| Crystal | Symmetry | Theory | Result |
|---|---|---|---|
| RbCoCl3 | P63/mmc | r2SCAN+U+rVV10 | vibrational Helmholtz free energy at 50 K 25 meV per atom; vibrational Helmholtz free energy at 100 K 20 meV per atom; vibrational Helmholtz free energy at 200 K -4 meV per atom; vibrational Helmholtz free energy at 298 K -39 meV per atom; vibrational Helmholtz free energy at 600 K -190 meV per atom; vibrational Helmholtz free energy at 1000 K -450 meV per atom |
| rhombohedral Mg2GaSbO6 | R3, rhombohedral | a fit to the RPA's screening (on r2SCAN's bands) | inverse screening radius 1.45 Å⁻¹ |
| orthorhombic Ti2Ni5Ir | Pbam, orthorhombic | DFT-r2SCAN | Ti-3d N(EF) per eV per Ti atom 0.16; Ni-3d N(EF) per eV per Ni atom 0.63; Ir-5d N(EF) per eV per Ir atom 0.53 |
| tetragonal Cu2GaAsSe4 | I-4, tetragonal | PET-OMat-S+D3(BJ) (machine-learned potential) | mean atomic volume 22.9 Å³/atom |